- SrCaNi3 [P3m1]: r2SCAN+rVV10 volume scaling exponent of the magnetic moment 2.02, bulk modulus under hydrostatic loading 39.0 GPa
- ScFe4Si2 [Pnnm]: DFT-r2SCAN volume scaling exponent of the magnetic moment 1.21, bulk modulus under hydrostatic loading 139 GPa
- MnPt4Al3 [R-3m]: DFT-r2SCAN volume scaling exponent of the magnetic moment 0.39, bulk modulus under hydrostatic loading 179 GPa
- CeIrSb [Pnma]: DFT-r2SCAN volume scaling exponent of the magnetic moment 1.99, bulk modulus under hydrostatic loading 111 GPa